Q: What does the study of doping limits (r2SCAN, against HSE06's band edges) give for Ba<sub>4</sub>Lu<sub>6</sub>O<sub>13</sub> in Iba2?
A: The p-type doping limit above the valence-band top is 0.39 eV.

Task: estimate the the study of doping limits (r2SCAN+rVV10, against HSE06's band edges) result for BeGaPTe in R3m.
Answer: p-type doping limit above the valence-band top 0.17 eV, n-type doping limit below the conduction-band bottom 0.62 eV and lower doping limit 0.17 eV